DFT results

Calculations on In2AuCu3Ir2Sc8 (Pm, no. 6) with r2SCAN yield a unit-cell volume of 296.6 Å³ and a number of atoms in the cell of 16.
With r2SCAN, we obtain for Rb4NaAgLi2Te4 (I-42m) a unit-cell volume (Z = 2) of 818.0 Å³.
With r2SCANh, we obtain for Mo3SrO10 (P2_1/c, no. 14) a unit-cell volume (56 atoms) of 737.5 Å³.
Calculations on W5Al4 (I4/mmm, no. 139) with r2SCAN+SOC yield a unit-cell volume (18 atoms) of 279.0 Å³ and a volume per atom of 15.50 Å³.
With EAM (force field), we obtain for TiCu2Co (P4mm, no. 99) (remark: doubtful: it relaxed to a cell whose proportions differ from the given one's by over 8%) a unit-cell volume of 52.85 Å³ and a number of atoms in the cell of 4.
With r2SCAN+SOC, we obtain for NiRh2Zn3 (P4/mmm) a unit-cell volume (6 atoms) of 76.44 Å³.
Calculations on TiAgO2F (Pnma, no. 62) with r2SCAN yield a unit-cell volume (20 atoms) of 230.6 Å³ and a volume per atom of 11.53 Å³.
With HSE06, we obtain for Rh6BaSi4 (P-6m2, no. 187) a unit-cell volume (11 atoms) of 163.6 Å³.
With r2SCAN, we obtain for Zr9N11 (P2/m, no. 10) a unit-cell volume of 281.8 Å³ and a number of atoms in the cell of 20.
Calculations on Sn2RhNiBa (I-4m2, no. 119) with r2SCAN yield a unit-cell volume (10 atoms) of 240.7 Å³ and a volume per atom of 24.07 Å³.
Calculations on InBiLi2Se4 (P2/m, no. 10) with r2SCAN yield a unit-cell volume (8 atoms) of 184.2 Å³ and a volume per atom of 23.02 Å³.
Calculations on H2AsPZrO6 (P3m1, no. 156) with HSE06+D3 yield a unit-cell volume (Z = 1) of 147.2 Å³.
With PET-OMat-S (machine-learned potential), we obtain for Bi2NiPdLa2 (P-6m2, no. 187) a unit-cell volume (6 atoms) of 156.9 Å³ and a volume per atom of 26.16 Å³.
With PBEsol, we obtain for CoFeCrYC (Pmmm, no. 47) a unit-cell volume of 60.12 Å³, a number of atoms in the cell of 5 and a volume per atom of 12.02 Å³.
Calculations on Co19Nd2Si3 (C2/m, no. 12) with PBE yield a unit-cell volume of 597.6 Å³, a number of atoms in the cell of 48 and a volume per atom of 12.45 Å³.
With PET-OMAD-S (machine-learned potential), we obtain for Si2GeN4 (P2_1/m, no. 11) a unit-cell volume (Z = 2) of 155.2 Å³.
With r2SCAN+rVV10, we obtain for YCe3Rb4S8 (R-3m, no. 166) a unit-cell volume (hexagonal axes, 48 atoms) of 1391 Å³ and a volume per atom of 28.98 Å³.
With r2SCAN+rVV10, we obtain for Ge2SiC (P-4m2, no. 115) a unit-cell volume (Z = 1) of 65.67 Å³.
Calculations on Pt7MnSi2 (I4/mmm, no. 139) with PBEsol yield a unit-cell volume of 300.4 Å³ and a number of formula units Z of 2.
Calculations on Co6Ge2Si (P-6) with PBEsol yield a unit-cell volume (9 atoms) of 99.61 Å³.
With r2SCAN, we obtain for Mg2Sr2Li5O2F9 (P2_1/m, no. 11) a unit-cell volume of 877.6 Å³ and a number of atoms in the cell of 80.
Calculations on Ga3PAs2 (I-4m2, no. 119) with GFN1-xTB (tight binding) yield a unit-cell volume (Z = 2) of 281.7 Å³.
With r2SCAN+rVV10, we obtain for Ba2ZrN2Cl2 (I4/mmm) a unit-cell volume (Z = 2) of 302.5 Å³.
With PBE, we obtain for AuAsP2Se7 (C2) (remark: doubtful: it relaxed to a cell whose proportions differ from the given one's by over 8%) a unit-cell volume of 685.0 Å³ and a number of atoms in the cell of 22.